Calculated properties

Crystal  Space group  Method  Remark  Unit cell volume (12 atoms) [Å³]  Volume per atom [Å³]
V-Cr-Fe compound V$_2$CrFe$_9$  No. 123  GGA-PBEsol  doubtful: it relaxed to a cell whose proportions differ from the given one's by over 8%  127.4  10.62